First-principles data

Ga4InPt3Gd2 (Cmc21, #36); DFT-r2SCAN; bulk modulus B0 118 GPa
Al2CoFe (I4/mmm, #139); DFT-r2SCAN; bulk modulus B0 157 GPa
CaSrTeO5 (P1, #1); PET-OMat-S (machine-learned potential); bulk modulus B0 86 GPa
CaAgAs (P-62m); DFT-PBEsol; bulk modulus B0 70 GPa